Computed values

## CuHgSCl (Pmma)
r²SCAN+rVV10 results
electrons per atom (filled shells, Cl 3p): 5.7
band centre from the valence band top (filled shells, Cl 3p): -3.70 eV

## Rb3Tl2S4 (C2/c)
r²SCAN+rVV10 results
electrons per atom (filled shells, Rb 4p): 6.0
band centre from the Fermi level (filled shells, Rb 4p): -11.75 eV
electrons per atom (filled shells, Tl 6s): 1.3
band centre from the Fermi level (filled shells, Tl 6s): -6.72 eV
electrons per atom (filled shells, Tl 6p): 1.4
electrons per atom (filled shells, S 3p): 4.9

## Ca3AgSn (Cmcm)
DFT (r2SCAN) results
field gradient Vzz (Ag): -1.57 ×10²¹ V/m²
field gradient's asymmetry (Ag): 0.05
field gradient Vzz (Sn): 4.77 ×10²¹ V/m²
field gradient's asymmetry (Sn): 0.19

## Ba3Bi2RuO9 (P-3c1)
DFT (r2SCAN) results
remark: has imaginary modes
most imaginary phonon frequency: -72 cm-1

## amorphous Ga2O3, Gd on Ga's site
hybrid DFT (HSE06) results
remark: this method failed its lab check; a learned potential made the glass
standard deviation over sites of the transition level above valence band (+1/0): 0.33 eV

## In3AsP2 (Cc), (33-1) face
DFT (r2SCAN) results
surface energy: 0.67 J/m²

## NaNi12Zn2In25 (P2)
DFT (r2SCAN) results
formation energy: -0.14 eV per atom

## AgPtAsO6 (P-31c)
DFT (r2SCAN) results
formation energy: -0.70 eV per atom